With PET-OMat-S (machine-learned potential), we obtain for HfV3O8 in C222 a cell volume (24 atoms) of 290.3 Å³ and a volume per atom of 12.09 Å³.

With HISS, we obtain for ordered BeSn$_{0.5}$Ge$_{0.5}$BiAs in #5 a unit-cell volume (16 atoms) of 392.6 Å³.

With EAM (force field), we obtain for silver in #166 a unit cell volume (hexagonal axes) of 153.9 Å³ and a number of atoms in the cell of 9.

With WC, we obtain for In2BAs2Sb in Imm2 a unit cell volume of 290.1 Å³, a number of atoms in the cell of 12 and a volume per atom of 24.17 Å³.